Computed values

We ran GFN1-xTB (tight binding) on Ga3AlN4 (Cm) and found that its unit cell volume is 410.1 Å³ and its number of formula units Z is 4. We ran r²SCAN on Pb2SiC3 (P3m1) and found that its conventional cell volume (Z = 1) is 96.51 Å³ and its volume per atom is 16.09 Å³. When K4CdAsP (R3m, rhombohedral) is calculated with PET-OMat-S (machine-learned potential), the conventional cell volume (hexagonal axes, 21 atoms) is 801.6 Å³ and the volume per atom is 38.17 Å³. We ran MACE-MPA-0 (machine-learned potential) on Na3Li3ZnNi2O6 (P31m, trigonal) and found that its conventional cell volume (15 atoms) is 167.9 Å³.